{"formula": "RbPdIO6", "sg": "P312", "xc": "r2SCAN", "electron effective mass in the ab plane [m_0]": 2.4, "electron mass parallel to the c-axis [m_0]": 41}
{"formula": "UGaLiBr6", "sg": "P-31c", "xc": "r2SCAN+U", "electron mass parallel to the c-axis [m_0]": 45}